DFT results

Hf3Zn2Ga2 (Immm, #71) was studied in DFT (r2SCAN), where its average Bader volume of Hf equals 16.5 Å3, its average Bader volume of Zn equals 16.6 Å3 and its average Bader volume of Ga equals 19.8 Å3.

alpha-Li4Zn(PO4)2 was studied in DFT (r2SCAN), where its minimum phosphorus–oxygen bond distance d_min equals 1.53 Å, its minimum lithium–oxygen bond distance d_min equals 1.92 Å and its minimum zinc–oxygen bond distance d_min equals 1.94 Å.

Ni4GaGe3 (Im-3m, #229) was studied in DFT (PBEsol), where its incompressibility equals 157 GPa.

A Ga-on-Zr substitution next to a Ta-on-Zr substitution (Ga(Zr)–Ta(Zr)) in monoclinic zirconia was studied in DFT (r2SCAN) (remark: some electrons of Ga_Zr–Ta_Zr(-3) may be the host's own), where its metastable (2-/3-) CTL above the VBM equals 4.58 eV.